Calculated properties

ScZr4Cd (space group Cmmm); r2SCAN meta-GGA (remark: doubtful: it relaxed to a cell whose proportions differ from the given one's by over 8%); lowest zone-center optical phonon frequency (negative if imaginary) 65.21 cm-1
ScInO$_3$ (space group R$\bar{3}$), Sn dopant on an In site (SnIn); DD-RSH-CAM; transition level ε(+/-) measured from the VBM 5.23 eV; transition level ε(+/-) measured down from the CBM 0.70 eV